Calculated properties

tetragonal CaNiRhSi2 (I-4m2) by vdW-DF3-opt2 -> volume of the unit cell 158.3 Å³, number of atoms in the cell 10
LaSiBr (P-3m1) by optB86b-vdW -> volume of the unit cell (6 atoms) 164.3 Å³
tetragonal CuTaW6 (P4/mmm) by r2SCAN+rVV10 -> volume of the unit cell (Z = 1) 125.1 Å³
monoclinic Cd2K2OSe2 (C2/m) by SevenNet-0 (machine-learned potential) -> volume of the unit cell 375.1 Å³, number of formula units Z 2
NaLiFe2O4 (I-4) by r2SCAN+U -> volume of the unit cell 196.8 Å³, number of formula units Z 2, volume per atom 12.30 Å³
HfTi2Ni2 (P4/mbm) by r2SCAN meta-GGA -> volume of the unit cell 151.5 Å³, number of formula units Z 2
monoclinic B2CoNb2Rh (P2_1/m) by r2SCAN meta-GGA -> volume of the unit cell 139.0 Å³, number of atoms in the cell 12
chalcopyrite CuGaS2 (I-42d) by r2SCAN meta-GGA -> volume of the unit cell 297.6 Å³, number of atoms in the cell 16
monoclinic I6LuSb (C2) by optB88-vdW -> volume of the unit cell 685.7 Å³, number of formula units Z 2
orthorhombic AsMgPSi (I2_12_12_1) by HSE06 hybrid DFT -> volume of the unit cell (Z = 4) 352.8 Å³
monoclinic MoS4W (Cm) by PET-OMAD-S+D3(BJ) (machine-learned potential) -> volume of the unit cell 195.8 Å³, number of formula units Z 2
trigonal MoN4Ru2Ti (P3m1) by HSE06 hybrid DFT -> volume of the unit cell (Z = 1) 79.15 Å³
trigonal C2N4Ti3V3 (P3m1) by HSE06 hybrid DFT -> volume of the unit cell (Z = 1) 107.9 Å³, volume per atom 8.996 Å³
trigonal CoFeH6Rb (P3m1) by r2SCAN meta-GGA -> volume of the unit cell (Z = 1) 142.7 Å³, volume per atom 15.85 Å³
Co4Ga3Al (P4/mmm) by r2SCAN meta-GGA -> volume of the unit cell 91.51 Å³, number of formula units Z 1, volume per atom 11.44 Å³
hexagonal Ca6NiP4 (P6_3mc) by r2SCAN meta-GGA -> volume of the unit cell (22 atoms) 500.3 Å³